First-principles data

## copper(I) phosphate (I4̄2m, no. 121)
r2SCAN results
optical absorption per unit volume of a small spherical particle in water between 400 and 700 nm: 5.0 μm²/μm³
optical absorption per unit volume of a small spherical particle in water between 700 and 1350 nm: 3.0 μm²/μm³

## monolayer ZrSe3 on Ta2Se
r²SCAN+rVV10 results
unrelaxed work of separation W_sep: 0.424 J/m^2
interfacial spacing: 3.27 Å
contact work function: 3.75 eV
E_vac(with sheet) − E_vac(without sheet): 1.41 eV

## Ga₃Rh₈Mn₄Ge (R3̄m, no. 166)
r2SCAN results
electron occupation of the 3d subshell per manganese atom: 5.5
manganese 3d band centre (filled states only, Fermi level at zero): -2.58 eV
electron occupation of the 4d subshell per rhodium atom: 8.4
rhodium 4d band centre (filled states only, Fermi level at zero): -2.62 eV
electron occupation of the 4s subshell per gallium atom: 1.2
gallium 4s band centre (filled states only, Fermi level at zero): -7.22 eV

## cubic C(110) covered by Si₂CN₄(100)
r²SCAN+rVV10 results
shortest film–substrate distance: 1.38 Å

## InPd₄Sb₁₂ (Im3̄, no. 204)
r²SCAN+rVV10 results
electron occupation of the 4d subshell per palladium atom: 9.2
palladium 4d band centre (filled states only, Fermi level at zero): -4.09 eV
electron occupation of the 5s subshell per indium atom: 1.8
indium 5s band centre (filled states only, Fermi level at zero): -4.43 eV
electron occupation of the 5p subshell per indium atom: 1.3
electron occupation of the 5s subshell per antimony atom: 1.7

## TiPt8 (I4/mmm)
PBEsol results
electronic DOS in a window of about ±0.4 eV centered on the Fermi energy: 0.835 states/eV per atom

## PtTe (R3̄m, no. 166), at a temperature of 600 K
r²SCAN+rVV10 results
third-order force as a percentage of the second-order force for classical thermal displacements: 29
percentage contribution of four-phonon processes to the scattering of heat-carrying phonons: 13
percentage of κ_lat carried by phonon coherences: 2

## GaNiBa (P2₁/c, no. 14)
r2SCAN results
Vzz(Ba): -4.38 ×10²¹ V/m²
η of the EFG at Ba: 0.89
magnitude of e²qQ/h at the Ba site: 25.0 MHz
frequency of the uppermost Ba NQR line: 14.0 MHz
Vzz(Ni): 3.96 ×10²¹ V/m²
η of the EFG at Ni: 0.47